SevenNet-0 (machine-learned potential) predicts that HfTi2C3 (space group Immm, No. 71) has a cell volume of 132.8 Å³ and a number of formula units Z of 2. r2SCAN+D3(BJ)-ATM predicts that TiRuSi (space group I4mm, No. 107) has a cell volume of 82.06 Å³ and a number of atoms in the cell of 6. optB86b-vdW gives fluorite-type Al2Cu a cell volume of 191.1 Å³ and a number of formula units Z of 4. r2SCAN+D3(BJ) predicts that TaWMo2S8 (space group Cm, No. 8) has a cell volume (Z = 2) of 434.5 Å³. r2SCAN gives TaPd8 (space group I4/mmm, No. 139) a cell volume (Z = 2) of 270.5 Å³. r2SCAN gives CsK2Cu3P2 (space group R-3m) a cell volume (hexagonal axes, 24 atoms) of 589.9 Å³. LDA predicts that Ti6Sc2O (space group P-3m1, No. 164) has a cell volume (Z = 1) of 143.0 Å³. HSEsol gives NbSe3 (space group P21/m, No. 11) a cell volume (24 atoms) of 512.4 Å³. SevenNet-l3i5 (machine-learned potential) gives Ru4Pd5 (space group I4/mmm, No. 139) a cell volume of 267.3 Å³ and a number of formula units Z of 2. PET-MAD-S 1.6 (machine-learned potential) predicts that Ge3Si6C (space group Cm) has a cell volume (Z = 2) of 375.8 Å³ and a volume per atom of 18.79 Å³. LDA gives tetragonal HfO2 a cell volume (6 atoms) of 63.39 Å³. r2SCAN gives BAl3P4 (space group Cc) a cell volume of 578.0 Å³ and a number of atoms in the cell of 32. r2SCAN gives K4Re2OCl10 (space group I4/mmm) a cell volume (34 atoms) of 888.1 Å³. r2SCAN+D3(BJ) gives BiSeBr (space group Pnma, No. 62) a cell volume (Z = 4) of 359.6 Å³ and a volume per atom of 29.96 Å³. PET-MAD-S 1.6 (machine-learned potential) predicts that MgYCu4 (space group F-43m, No. 216) has a cell volume (Z = 4) of 367.2 Å³. PBE predicts that HfZrC2 (space group P4/mmm, No. 123) has a cell volume of 50.63 Å³ and a number of formula units Z of 1. r2SCAN predicts that Bi2TiO5 (space group Pnma, No. 62) has a cell volume (32 atoms) of 487.4 Å³. r2SCAN+rVV10 predicts that TlBiO2(NO3)2 (space group P2221, No. 17) has a cell volume (Z = 2) of 284.2 Å³ and a volume per atom of 11.84 Å³. MACE-MPA-0 (machine-learned potential) gives LaCe2Sn3Bi6 (space group C2/m, No. 12) a cell volume (Z = 2) of 709.7 Å³. r2SCAN+U predicts that Y6GeV5O24 (space group P-1, No. 2) has a cell volume (Z = 2) of 961.9 Å³. HSE06+D3 predicts that Y2ZrGeSe6 (space group P2/c, No. 13) has a cell volume (Z = 4) of 1041 Å³ and a volume per atom of 26.03 Å³. r2SCAN+rVV10 predicts that Na2Y2Hg3 (space group R-3m, No. 166) has a cell volume (hexagonal axes) of 524.8 Å³, a number of atoms in the cell of 21 and a volume per atom of 24.99 Å³. PBE+D3(BJ) predicts that rhombohedral Sb (space group R-3m, No. 166) has a cell volume (hexagonal axes, 6 atoms) of 181.8 Å³ and a volume per atom of 30.29 Å³. HSE06 predicts that SbAsO3 (space group R3m, No. 160) has a cell volume (hexagonal axes) of 300.8 Å³, a number of formula units Z of 3 and a volume per atom of 20.05 Å³.